When cubic TiTaMo2 in Fm-3m, no. 225 is calculated with EAM (force field), the unit cell volume (Z = 4) is 264.0 Å³.
When monoclinic LiNiO2 (lithium nickel oxide) in C2/m, no. 12 is calculated with DFT (r2SCAN), the unit cell volume is 66.32 Å³ and the number of formula units Z is 2.
When orthorhombic Cs9Mn5F24 in Pmmm, no. 47 is calculated with r²SCAN+U, the unit cell volume is 744.8 Å³, the number of formula units Z is 1 and the volume per atom is 19.60 Å³.
We ran r²SCAN+D3(BJ)-ATM on MgZn4S3O2 in Imm2 and found that its cell volume is 322.8 Å³ and its number of formula units Z is 2.
We ran PET-OMat-S (machine-learned potential) on tetragonal LaLuS2 in P4/mmm, no. 123 and found that its unit cell volume is 90.60 Å³ and its number of atoms in the cell is 4.
When cubic TiFeIrSn in F-43m, no. 216 is calculated with DFT (r2SCAN), the cell volume (Z = 4) is 243.5 Å³ and the volume per atom is 15.22 Å³.
When rhombohedral PtNi2Si4 in R-3m, no. 166 is calculated with HSEsol, the unit cell volume (hexagonal axes, 21 atoms) is 277.6 Å³.
When rocksalt gallium arsenide in Fm-3m, no. 225 is calculated with GFN1-xTB (tight binding), the cell volume is 157.2 Å³, the number of formula units Z is 4 and the volume per atom is 19.66 Å³.